DFT results

TiSSe (Pnma, No. 62)
functional: GGA-PBEsol
lowest optical phonon frequency at Γ (imaginary shown as negative): 27.41 cm^-1
mean linear expansion coefficient α at room temperature: 20.37 ppm/°C
heat-capacity-weighted average of the mode Grüneisen parameters at room temperature: 0.802
Cp(300 K): 69.72 J/(mol K)
S at 298.15 K: 93.75 J/(mol K)